Calculations on the S<sub>i</sub> defect in niobium carbide Nb<sub>2</sub>C in P-3m1, No. 164 with r2SCAN yield a difference in total cell magnetic moment (with minus without one interstitial S atom) of 0.00 Bohr magnetons.